Computed values

| Crystal | Space group | Functional | Result |
|---|---|---|---|
| Pr3Ru2Ge2 | Pbcm | r2SCAN | number of electrons in occupied 5d states per Pr atom 2.1; band center ε_5d − E_F of occupied Pr states -2.09 eV; number of electrons in occupied 4d states per Ru atom 7.5; band center ε_4d − E_F of occupied Ru states -1.88 eV; number of electrons in occupied 4s states per Ge atom 1.3; band center ε_4s − E_F of occupied Ge states -8.63 eV |
| FrTl2Cl3 | I4/mmm | r²SCAN+rVV10 | number of electrons in occupied 6s states per Tl atom 1.9; centroid of the occupied Tl 6s PDOS (E_VBM = 0) -3.39 eV; number of electrons in occupied 6p states per Tl atom 0.7; number of electrons in occupied 3p states per Cl atom 5.6; centroid of the occupied Cl 3p PDOS (E_VBM = 0) -1.52 eV |
| lead zirconate titanate 50/50 | I4mm | r2SCAN | number of electrons in occupied 6s states per Pb atom 1.9; centroid of the occupied Pb 6s PDOS (E_VBM = 0) -5.70 eV; number of electrons in occupied 6p states per Pb atom 0.9; centroid of the occupied Pb 6p PDOS (E_VBM = 0) -3.28 eV; number of electrons in occupied 4d states per Zr atom 1.8; centroid of the occupied Zr 4d PDOS (E_VBM = 0) -3.51 eV |
| Ba2CuGa3Sn4 | P-4m2 | r2SCAN | number of electrons in occupied 5p states per Ba atom 6.0; band center ε_5p − E_F of occupied Ba states -14.17 eV; number of electrons in occupied 3d states per Cu atom 9.8; band center ε_3d − E_F of occupied Cu states -2.80 eV; number of electrons in occupied 4s states per Ga atom 1.2; band center ε_4s − E_F of occupied Ga states -6.65 eV |